{"formula": "Hf3GeAs2", "sg": "Immm, #71", "xc": "r2SCAN", "interband ε2 (0.5 eV)": 16, "interband ε2 (0.75 eV)": 8.5, "interband ε2 (1 eV)": 9.1, "interband ε2 (1.25 eV)": 8.7, "interband ε2 (1.5 eV)": 8.3, "interband ε2 (2 eV)": 10}
{"formula": "Cs2Sc2PaS6 (cesium scandium protactinium sulfide)", "sg": "C2/m, #12", "xc": "HSE06", "calculated band gap [eV]": 1.63}
{"formula": "Hf2ZrNi4Bi4", "sg": "I-42m", "xc": "r2SCAN", "mean longitudinal polar phonon [meV]": 28}
{"formula": "Sr3SnRuO7", "sg": "I4mm", "xc": "r2SCAN", "electrons per atom (filled shells, Sn 5s)": 0.5, "band centre from the Fermi level (filled shells, Sn 5s) [eV]": -8.52, "electrons per atom (filled shells, Sn 5p)": 0.9, "band centre from the Fermi level (filled shells, Sn 5p) [eV]": -5.73, "electrons per atom (filled shells, Ru 4d)": 5.9, "band centre from the Fermi level (filled shells, Ru 4d) [eV]": -4.07}